First-principles data

Formula  Space group  Method  Remark  Result
cobalt platinum nickel silicide CoPt$_2$NiSi$_2$  R$\bar{3}$m  LDA  another spin order may be lower  net magnetic moment 1.79 μB/formula unit
iron sesquisulfide  Cmc2$_1$  r²SCAN  -  net moment per formula unit 0.00 μB
Ti$_6$AuZn$_5$ intermetallic  Cmmm  r²SCAN  -  magnetic moment per formula unit 0.00 μB
Ag$_2$As$_2$O$_7$  Fd$\bar{3}$m  r²SCAN  the magnetic order is undecided  magnetic moment 0.00 μB per formula unit
Li$_2$Ti$_3$Pd$_2$AuAl$_3$  Imm2  B3LYP  -  total spin moment per formula unit 0.00 μB
CeCoO3  R-3c  LDA (VWN)  another spin order may be lower  M$_{tot}$ per f.u. 1.00 μB
CsLiAuSCl  Pnma  r²SCAN  -  magnetic moment 0.00 μB/formula unit
CoRh$_3$Fe$_2$Ga$_2$ intermetallic  Fmmm  HISS  another spin order may be lower  total magnetic moment 10.04 μB per formula unit